Compound, Symmetry, Method, Theoretical energy gap [eV]
Ag3PdF6, Fmmm, r2SCAN, 0.73